Simulation summary

| Crystal | Symmetry | Method | Result |
|---|---|---|---|
| LiGa2S2Br | P3m1 | r²SCAN | area-normalized exfoliation energy 15.1 meV/Å^2 |
| Ba2S3 | I41md | r²SCAN | cell volume per atom 29 A^3/atom |
| BaBe2N2 | I4/mcm | r2SCANh | computed E_g (direct) 2.29 eV; D_calc 4.55 g/cm3 |
| Ba2EuO6Ta | I4/m | r²SCAN | D_calc 7.56 g/cm3; decomposition energy ΔE_d (compound minus competing phases) -57 meV atom⁻¹; cohesive energy 6.39 eV atom⁻¹ |